Calculated properties

When Al1 Bi2 Hf4 in I4/mcm is calculated with r2SCAN, the absolute value of the spin moment μS at the Hf site (SOC included) is 0.24 μ_B and the total spin moment (SOC included) is 1.88 μB per formula unit.
We ran r2SCAN on Ti3VIr6 in P21/m and found that its absolute value of the spin moment μS at the V site (SOC included) is 0.91 μ_B.
We ran r2SCAN on Ag1 F6 Li1 Pu1 in P-31c and found that its absolute value of the spin moment μS at the Pu site (SOC included) is 3.37 μ_B and its total spin moment (SOC included) is 3.86 μB per formula unit.
We ran r²SCAN+rVV10 on Mn1 Pb4 S5 in I4 and found that its absolute value of the spin moment μS at the Mn site (SOC included) is 4.32 μ_B.